First-principles data

Calculations on the (11-20) surface of KCdBiCl6 (P312) (3.5 Å film) with PBEsol yield a conduction band minimum below the vacuum level of 4.09 eV.

Calculations on a (10-11) slab of AlLa3S7Ti (P63) (terminated by half a layer of S over La, from the bulk band edges) with r2SCAN yield a conduction band minimum below the vacuum level of 3.40 eV.

Calculations on a (1 1 0) slab of N2TiZn (I-42d) (terminated by N2TiZn over N2TiZn, from the bulk band edges) with HSE06 yield a conduction band minimum below the vacuum level of 2.46 eV.

With sX-LDA, we obtain for a (0 0 1) slab of Cl2IK (C2/c) (t_film = 4.3 Å) a conduction band minimum below the vacuum level of 3.54 eV.

With HSE06, we obtain for a (1 0 0) slab of full-Heusler AlFe2Nb (terminated by half a layer of Fe over NbAl, from the bulk band edges) a conduction band minimum below the vacuum level of 3.04 eV.

Calculations on a (1 0 0) slab of FH4K5 (Immm) (t_film = 7.8 Å) with HISS yield a conduction band minimum below the vacuum level of 0.65 eV.

Calculations on a (1 0 0) slab of As3Ge2Mg2P (C2) (terminated by half a layer of As over MgGe, from the bulk band edges) with r2SCAN yield a conduction band minimum below the vacuum level of 3.90 eV.

With HSE06, we obtain for the (10-12) surface of InMoO4 (P-3m1) (ending in O over O, from the bulk band edges) a conduction band minimum below the vacuum level of 3.34 eV.

Calculations on the (001) surface of Na2CuP2O7 (C2/c) (ending in half a plane of CuO2 over O, from the bulk band edges) with r2SCAN yield a conduction band minimum below the vacuum level of 4.49 eV.

Calculations on the (100) surface of PbSn4SeTe4 (I4/mmm) (4.4 Å film) with r2SCAN yield a conduction band minimum below the vacuum level of 3.61 eV.

With r2SCAN, we obtain for a (0 1 0) slab of BaS3V (Cmc21) (terminated by S over Ba, from the bulk band edges) a conduction band minimum below the vacuum level of 3.28 eV.

With r2SCAN, we obtain for a (1 0 -2) slab of Ba2N15Rb (P2/c) (terminated by N over N and Ba, from the bulk band edges) a conduction band minimum below the vacuum level of 1.53 eV.

Calculations on a (2 0 1) slab of AuBaFSe (Cmme) (terminated by Ba over Se, from the bulk band edges) with HSE06 yield a conduction band minimum below the vacuum level of 1.73 eV.

Calculations on a sheet of WS2 (-1% biaxial strain in its plane) with r2SCAN yield a conduction band minimum below the vacuum level of 3.79 eV.

With GAM, we obtain for the (010) surface of Pb2CdS2Se (P1) (4.2 Å film) a conduction band minimum below the vacuum level of 3.35 eV.

Calculations on a (0 0 1) slab of AgCu2PSe4 (I-42m) (terminated by half a layer of Cu over 2 Se, from the bulk band edges) with r2SCAN yield a conduction band minimum below the vacuum level of 4.28 eV.

With HSE06, we obtain for a (0 1 0) slab of Fe2O7Rb8 (P21/c) (terminated by Rb over Rb, O, FeO2, Rb, Rb, O, Rb, Rb, FeO2, O, Rb, Rb, Rb, Rb, O, FeO2, Rb and Rb, from the bulk band edges) a conduction band minimum below the vacuum level of -0.44 eV.

With r2SCAN, we obtain for a (10-11) slab of ilmenite-type O3SiZn (R-3) (terminated by O over Si, from the bulk band edges) a conduction band minimum below the vacuum level of 3.83 eV.

In experiments on SSn (Pnma), the surface electron affinity is 3.65 eV (single crystal, 300 K, XPS and IPES). With HSE06, we obtain for a (1 0 1) slab of alpha-SSn (terminated by Sn over Sn and S, from the bulk band edges) a conduction band minimum below the vacuum level of 3.65 eV.

With r²SCAN+D3(BJ), we obtain for a (11-20) slab of Cd2S2SeSn (P3m1) (t_film = 4.0 Å) a conduction band minimum below the vacuum level of 3.28 eV.

With r2SCAN, we obtain for a (1 3 3) slab of BaGe2O5 (Cmce) (terminated by 2 O (out of Ba2O10) over Ba2O8 (out of Ba2O10) and 4 Ge, from the bulk band edges) a conduction band minimum below the vacuum level of 4.21 eV.

With r2SCAN, we obtain for a (0 0 1) slab of CuS2Sm (P21/c) (terminated by half a layer of S over Cu, from the bulk band edges) (remark: 4f levels left out) a conduction band minimum below the vacuum level of 3.88 eV.

Calculations on the (100) surface of Hg3SSe2 (Cmc21) (12.8 Å film) with r2SCAN yield a conduction band minimum below the vacuum level of 4.93 eV.

With r²SCAN-L, we obtain for a 2D form of ordered WS1.5Te0.5 (C2/m) (1L nanosheet) (remark: doubtful) a conduction band minimum below the vacuum level of 4.23 eV.

Calculations on the (100) surface of V4SiSe4S4 (F-43m) (ending in 2 Se over 2 S, from the bulk band edges) with r2SCAN yield a conduction band minimum below the vacuum level of 5.03 eV.

With r²SCAN+rVV10, we obtain for a (1 1 -1) slab of Ag2GaInSe2Te2 (C2) (terminated by Ag over Se, from the bulk band edges) a conduction band minimum below the vacuum level of 4.70 eV.

Calculations on a (1 0 0) slab of GeO4Ti (I-4m2) (terminated by GeO4Ti over GeO4Ti, from the bulk band edges) with HSE06 yield a conduction band minimum below the vacuum level of 4.17 eV.

Calculations on a (0 1 0) slab of CaO3Zr (Cmcm) (t_film = 10.3 Å) with r2SCAN yield a conduction band minimum below the vacuum level of 1.00 eV.

With r2SCAN, we obtain for a (2 1 0) slab of Ca3O4Zn (P4/mmm) (terminated by CaZnO2 over Ca2O2, from the bulk band edges) a conduction band minimum below the vacuum level of 1.23 eV.

Calculations on a (1 0 0) slab of Ba2O6TaY (Fm-3m) (terminated by YTaO4 over O, from the bulk band edges) with HSE06 yield a conduction band minimum below the vacuum level of 1.13 eV.

With r2SCAN, we obtain for a (1 0 2) slab of AsErOZn (P4/nmm) (terminated by ZnO over As, from the bulk band edges) (remark: 4f levels left out) a conduction band minimum below the vacuum level of 2.71 eV.

With r²SCAN+rVV10, we obtain for a (0 1 0) slab of Ba3OSb2 (Pbam) (terminated by Ba over O, from the bulk band edges) a conduction band minimum below the vacuum level of 1.19 eV.